Calculated properties

ZrN in P4/nmm, no. 129 by r2SCAN -> unit cell volume 45.68 Å³, number of atoms in the cell 4
NaTl in Fd-3m by r2SCAN -> cell volume V (16 atoms) 417.6 Å³, volume per atom 26.10 Å³
CaAgSCl in R-3m, no. 166 by PET-OMat-S+D3(BJ) (machine-learned potential) -> conventional cell volume (hexagonal axes, Z = 6) 544.0 Å³, volume per atom 22.67 Å³
Mg3MnSe2Te2 in R3m, no. 160 by r2SCAN (remark: not the ground state) -> cell volume V (hexagonal axes, Z = 3) 708.8 Å³